Simulation summary

Within r2SCAN meta-GGA, Ba4SrMg5 (P4/mmm) is found to have a bare Drude plasma energy of 3.57 eV, a lowest principal unscreened plasma frequency of 3.18 eV, a lowest plasmon excitation energy of 8.56 eV, a localised surface plasmon Q factor (−ε_1/ε_2) for 633 nm light of 0.14, a solar absorptance α_s (opaque) of 40 % and a VLT (10 nm film) of 35 %.
Within r2SCAN+rVV10, La₆As₂Te₃S (C2/m, monoclinic) is found to have a bare Drude plasma energy of 2.58 eV, a lowest principal unscreened plasma frequency of 2.13 eV, a lowest plasmon excitation energy of 1.59 eV, a width of the transparent region above the plasmon frequency of 0.00 eV, a solar absorptance α_s (opaque) of 60 % and a VLT (10 nm film) of 67 %.
Within r2SCAN meta-GGA, Au₃La₂Sr (P4/mmm, tetragonal) is found to have a bare Drude plasma energy of 4.63 eV, a lowest principal unscreened plasma frequency of 3.70 eV, a lowest plasmon excitation energy of 11.48 eV, a localised surface plasmon Q factor (−ε_1/ε_2) for 633 nm light of 0.54, a solar absorptance α_s (opaque) of 38 % and a VLT (10 nm film) of 45 %.
Within r2SCAN meta-GGA, RhLaH₂ (P4/mmm, tetragonal) is found to have a bare Drude plasma energy of 5.59 eV, a lowest principal unscreened plasma frequency of 4.05 eV, a lowest plasmon excitation energy of 12.18 eV, a localised surface plasmon Q factor (−ε_1/ε_2) for 633 nm light of 0.15, a solar absorptance α_s (opaque) of 45 % and a VLT (10 nm film) of 42 %.
Pt₅MgAs (P4/mmm, tetragonal) was studied in r2SCAN meta-GGA, where its bare Drude plasma energy equals 4.34 eV, its localised surface plasmon Q factor (−ε_1/ε_2) for 633 nm light equals 0.07, its solar absorptance α_s (opaque) equals 37 %, its VLT (10 nm film) equals 12 % and its average interband contribution to Im(ε) in the 800–2500 nm range equals 31.
Within r2SCAN meta-GGA, Nb2CrRu (Fm-3m) is found to have a bare Drude plasma energy of 4.21 eV, a lowest plasmon excitation energy of 10.75 eV, a localised surface plasmon Q factor (−ε_1/ε_2) for 633 nm light of 0.22, a solar absorptance α_s (opaque) of 35 %, a VLT (10 nm film) of 11 % and an average interband contribution to Im(ε) in the 800–2500 nm range of 47.
Within r2SCAN meta-GGA, Fe₄MnTi₅ (P4/mmm, tetragonal) is found to have a bare Drude plasma energy of 3.84 eV, a lowest principal unscreened plasma frequency of 3.34 eV, a lowest plasmon excitation energy of 10.33 eV, a solar absorptance α_s (opaque) of 44 %, a VLT (10 nm film) of 12 % and a spectral width of the indefinite-permittivity range of 0.00 eV.
CuPt₃As₈ (R3̄, rhombohedral) was studied in r2SCAN meta-GGA, where its bare Drude plasma energy equals 2.92 eV, its lowest principal unscreened plasma frequency equals 2.68 eV, its lowest plasmon excitation energy equals 20.28 eV, its solar absorptance α_s (opaque) equals 49 %, its VLT (10 nm film) equals 18 % and its spectral width of the indefinite-permittivity range equals 0.00 eV.
Within r2SCAN meta-GGA, MnMoB₂ (Amm2, orthorhombic) is found to have a bare Drude plasma energy of 2.38 eV, a lowest principal unscreened plasma frequency of 2.26 eV, a lowest plasmon excitation energy of 23.91 eV, a solar absorptance α_s (opaque) of 42 %, a VLT (10 nm film) of 17 % and a spectral width of the indefinite-permittivity range of 0.00 eV.
Within r2SCAN meta-GGA, Sc₆BS₅ (C2/m, monoclinic) is found to have a bare Drude plasma energy of 4.26 eV, a lowest principal unscreened plasma frequency of 4.12 eV, a lowest plasmon excitation energy of 1.49 eV, a width of the transparent region above the plasmon frequency of 0.00 eV, a solar absorptance α_s (opaque) of 56 % and a VLT (10 nm film) of 54 %.
AuPd₄Y₅ (P4/mmm, tetragonal) was studied in r2SCAN meta-GGA, where its bare Drude plasma energy equals 5.67 eV, its lowest principal unscreened plasma frequency equals 5.58 eV, its lowest plasmon excitation energy equals 11.24 eV, its localised surface plasmon Q factor (−ε_1/ε_2) for 633 nm light equals 0.89, its solar absorptance α_s (opaque) equals 38 % and its VLT (10 nm film) equals 54 %.
ScNiCuSi2 (I-4m2) was studied in r2SCAN meta-GGA, where its bare Drude plasma energy equals 5.26 eV, its lowest principal unscreened plasma frequency equals 4.71 eV, its lowest plasmon excitation energy equals 17.70 eV, its solar absorptance α_s (opaque) equals 44 %, its VLT (10 nm film) equals 33 % and its spectral width of the indefinite-permittivity range equals 0.00 eV.
Within r2SCAN meta-GGA, Mo₃Ta₃B₄ (Amm2, orthorhombic) is found to have a bare Drude plasma energy of 4.23 eV, a lowest principal unscreened plasma frequency of 3.97 eV, a solar absorptance α_s (opaque) of 42 %, a VLT (10 nm film) of 19 %, a spectral width of the indefinite-permittivity range of 0.00 eV and an average interband contribution to Im(ε) in the 800–2500 nm range of 41.
Within r2SCAN+rVV10, Bi₂La₄SeS (Imma, orthorhombic) is found to have a bare Drude plasma energy of 2.86 eV, a lowest plasmon excitation energy of 10.52 eV, a solar absorptance α_s (opaque) of 64 %, a VLT (10 nm film) of 48 %, a spectral width of the indefinite-permittivity range of 0.00 eV and an average interband contribution to Im(ε) in the 800–2500 nm range of 7.6.
Zn₄AgCa₅ (P4/mmm, tetragonal) was studied in r2SCAN meta-GGA, where its bare Drude plasma energy equals 5.77 eV, its lowest principal unscreened plasma frequency equals 5.53 eV, its lowest plasmon excitation energy equals 7.21 eV, its localised surface plasmon Q factor (−ε_1/ε_2) for 633 nm light equals 0.68, its solar absorptance α_s (opaque) equals 29 % and its VLT (10 nm film) equals 46 %.
Within r2SCAN meta-GGA, Ca2YZn6 (P6/mmm) is found to have a bare Drude plasma energy of 5.21 eV, a lowest principal unscreened plasma frequency of 4.72 eV, a lowest plasmon excitation energy of 12.18 eV, a localised surface plasmon Q factor (−ε_1/ε_2) for 633 nm light of 1.6, a solar absorptance α_s (opaque) of 26 % and a VLT (10 nm film) of 45 %.
Within r2SCAN meta-GGA, Zn₄Au₈Y (I4/mmm, tetragonal) is found to have a bare Drude plasma energy of 5.92 eV, a lowest principal unscreened plasma frequency of 5.84 eV, a localised surface plasmon Q factor (−ε_1/ε_2) for 633 nm light of 1.4, a solar absorptance α_s (opaque) of 25 %, a VLT (10 nm film) of 30 % and a spectral width of the indefinite-permittivity range of 0.00 eV.
ordered In₀.₇₅Ga₀.₂₅ (Cmcm, orthorhombic) was studied in r2SCAN meta-GGA, where its bare Drude plasma energy equals 8.66 eV, its lowest principal unscreened plasma frequency equals 8.48 eV, its lowest plasmon excitation energy equals 11.54 eV, its localised surface plasmon Q factor (−ε_1/ε_2) for 633 nm light equals 2.6, its solar absorptance α_s (opaque) equals 10 % and its VLT (10 nm film) equals 13 %.
Ca5Rh2Ag (I4/mcm) was studied in r2SCAN meta-GGA, where its bare Drude plasma energy equals 2.37 eV, its lowest plasmon excitation energy equals 9.37 eV, its localised surface plasmon Q factor (−ε_1/ε_2) for 633 nm light equals 0.26, its solar absorptance α_s (opaque) equals 41 %, its VLT (10 nm film) equals 33 % and its spectral width of the indefinite-permittivity range equals 0.00 eV.
V₂BC (Cmcm, orthorhombic) was studied in r2SCAN meta-GGA, where its bare Drude plasma energy equals 4.22 eV, its lowest principal unscreened plasma frequency equals 4.00 eV, its lowest plasmon excitation energy equals 12.01 eV, its localised surface plasmon Q factor (−ε_1/ε_2) for 633 nm light equals 0.08, its solar absorptance α_s (opaque) equals 43 % and its VLT (10 nm film) equals 24 %.
PtRhRuNb (Pmmm, orthorhombic) was studied in r2SCAN meta-GGA, where its bare Drude plasma energy equals 5.49 eV, its lowest principal unscreened plasma frequency equals 5.07 eV, its lowest plasmon excitation energy equals 12.95 eV, its solar absorptance α_s (opaque) equals 35 %, its VLT (10 nm film) equals 8 % and its spectral width of the indefinite-permittivity range equals 0.00 eV.
Within r2SCAN meta-GGA, GaNiFeV (F4̄3m, cubic) is found to have a bare Drude plasma energy of 3.21 eV, a lowest principal unscreened plasma frequency of 3.13 eV, a lowest plasmon excitation energy of 16.50 eV, a solar absorptance α_s (opaque) of 43 %, a VLT (10 nm film) of 15 % and an average interband contribution to Im(ε) in the 800–2500 nm range of 31.
Mg2Pt2Sn (Immm) was studied in r2SCAN meta-GGA, where its bare Drude plasma energy equals 6.37 eV, its lowest principal unscreened plasma frequency equals 4.79 eV, its lowest plasmon excitation energy equals 15.26 eV, its localised surface plasmon Q factor (−ε_1/ε_2) for 633 nm light equals 0.50 and its solar absorptance α_s (opaque) equals 39 %.
SnTe₂ (P6₃mc, hexagonal) was studied in r2SCAN+rVV10, where its bare Drude plasma energy equals 2.23 eV, its lowest principal unscreened plasma frequency equals 2.09 eV, its lowest plasmon excitation energy equals 15.78 eV, its localised surface plasmon Q factor (−ε_1/ε_2) for 633 nm light equals 0.00, its solar absorptance α_s (opaque) equals 52 % and its VLT (10 nm film) equals 41 %.
Within r2SCAN meta-GGA, Al₂Cu₃Pd (Fddd, orthorhombic) is found to have a bare Drude plasma energy of 6.55 eV, a lowest principal unscreened plasma frequency of 5.62 eV, a lowest plasmon excitation energy of 17.12 eV, a localised surface plasmon Q factor (−ε_1/ε_2) for 633 nm light of 1.0, a solar absorptance α_s (opaque) of 30 % and a VLT (10 nm film) of 39 %.
In₂Zn₂F₇ (C2/m, monoclinic) was studied in r2SCAN meta-GGA, where its bare Drude plasma energy equals 2.16 eV, its lowest principal unscreened plasma frequency equals 0.63 eV, its lowest plasmon excitation energy equals 1.80 eV, its interband absorption edge equals 2.74 eV, its width of the transparent region above the plasmon frequency equals 0.94 eV and its solar absorptance α_s (opaque) equals 77 %.
Within r2SCAN meta-GGA, ScYP₂ (R3̄m, rhombohedral) is found to have a bare Drude plasma energy of 2.26 eV, a lowest plasmon excitation energy of 0.57 eV, a width of the transparent region above the plasmon frequency of 0.27 eV, a solar absorptance α_s (opaque) of 61 %, a VLT (10 nm film) of 36 % and a spectral width of the indefinite-permittivity range of 0.00 eV.
Within r2SCAN meta-GGA, Ga₂MgSr₄ (R3̄m, rhombohedral) is found to have a bare Drude plasma energy of 2.01 eV, a lowest principal unscreened plasma frequency of 1.95 eV, a lowest plasmon excitation energy of 10.03 eV, a solar absorptance α_s (opaque) of 47 %, a VLT (10 nm film) of 30 % and a spectral width of the indefinite-permittivity range of 0.00 eV.
Hg (P6/mmm) was studied in r2SCAN meta-GGA, where its bare Drude plasma energy equals 4.36 eV, its lowest principal unscreened plasma frequency equals 3.56 eV, its lowest plasmon excitation energy equals 7.53 eV, its interband absorption edge equals 0.78 eV, its solar absorptance α_s (opaque) equals 44 % and its VLT (10 nm film) equals 16 %.
Within r2SCAN+rVV10, AuCuTe (C2/m, monoclinic) is found to have a bare Drude plasma energy of 3.07 eV, a lowest principal unscreened plasma frequency of 2.10 eV, a lowest plasmon excitation energy of 13.85 eV, a solar absorptance α_s (opaque) of 54 %, a VLT (10 nm film) of 27 % and a spectral width of the indefinite-permittivity range of 0.00 eV.
Sn₃Pt₄PdSr₂ (P4̄m2, tetragonal) was studied in r2SCAN meta-GGA, where its bare Drude plasma energy equals 4.36 eV, its lowest principal unscreened plasma frequency equals 3.41 eV, its lowest plasmon excitation energy equals 12.33 eV, its localised surface plasmon Q factor (−ε_1/ε_2) for 633 nm light equals 0.46, its solar absorptance α_s (opaque) equals 38 % and its VLT (10 nm film) equals 38 %.
Pt₆Y₅ (Cmmm, orthorhombic) was studied in r2SCAN meta-GGA, where its bare Drude plasma energy equals 3.72 eV, its lowest principal unscreened plasma frequency equals 3.01 eV, its lowest plasmon excitation energy equals 10.88 eV, its solar absorptance α_s (opaque) equals 46 %, its VLT (10 nm film) equals 25 % and its spectral width of the indefinite-permittivity range equals 0.00 eV.